Simulation summary

r²SCAN+rVV10 run on melt-quenched amorphous As23In7S70 (remark: a learned potential made the glass; this method failed its lab check; its conductivities tend to be low) finished: Allen–Feldman thermal conductivity κAF at 300 K = 0.177 W/m·K, thermal diffusivity coefficient at 300 K = 0.126 mm²/s
r²SCAN+rVV10 run on melt-quenched amorphous Si24Ge16S44Se16 (remark: a learned potential made the glass; this method failed its lab check; its conductivities tend to be low) finished: Allen–Feldman thermal conductivity κAF at 300 K = 0.198 W/m·K, thermal diffusivity coefficient at 300 K = 0.151 mm²/s